formula & space group & method & Drude plasma energy ħΩ_p [eV] & RMS Fermi velocity [×10⁵ m/s] & electrical resistivity times electron MFP [×10⁻¹⁶ Ω m²] & lowest Drude plasma frequency [eV] & largest principal value of ω$_p$ [eV] & ρ$_{0λ}$ along the best axis [×10⁻¹⁶ Ω m²] \\
\hline
Rh$_3$Te$_2$ & P2$_1$/m & r2SCAN & 2.56 & 3.70 & 28.5 & 1.53 & 3.04 & 20.7 \\
RbCuScS$_3$ & Cmcm & r2SCAN & 1.79 & 2.41 & 39.7 & 0.13 & 2.46 & 19.5 \\
Sc$_2$CuIn$_8$ & P4/mmm & r2SCAN & 4.52 & 6.78 & 17.9 & 3.77 & 4.84 & 16.3 \\
MgZr$_4$SnC$_2$ & P$\bar{6}$m2 & r2SCAN & 3.58 & 4.67 & 20.5 & 1.62 & 4.23 & 15.0 \\
ZnAl4 & R-3m & r2SCAN & 10.61 & 14.3 & 6.45 & 10.49 & 10.68 & 6.35 \\
Ba2GeTeSe5 & Cmc21 & r2SCAN+rVV10 & 2.79 & 8.77 & 55.6 & 0.29 & 4.81 & 18.7 \\
Li$_5$Si$_2$As$_4$ & C2/m & r2SCAN & 2.91 & 9.51 & 55.1 & 0.15 & 5.02 & 18.5 \\
Ba$_4$AgTlI$_2$ & P2/m & r2SCAN+rVV10 & 1.65 & 2.98 & 58.4 & 0.97 & 2.14 & 40.6 \\